DFT results

| Crystal | Symmetry | Case | Functional | Result |
|---|---|---|---|---|
| ZrNbMo2N4 | P-3m1 | - | MACE-MPA-0 (machine-learned potential) | bulk modulus K 285 GPa |
| SrVF5 | P21/c | - | r2SCAN+U | ρ 4.14 g/cm^3; formation energy ΔEcp relative to the most competing phases -5 meV/atom |
| BiAuOTe | P4/nmm | (102) surface, ending in AuO over Te, from the bulk band edges | r2SCAN | VBM depth below vacuum 4.58 eV |
| Rb2Ag2ZrSe4 | C222 | - | HSE06 | calculated lowest direct bandgap 2.87 eV; bandgap calculated with spin–orbit coupling (SOC) 2.55 eV |